DFT results

According to DFT-HSE06, Pt5SiP (space group P4/mmm, #123) has a unit cell volume of 103.5 Å³ and a number of atoms in the cell of 7.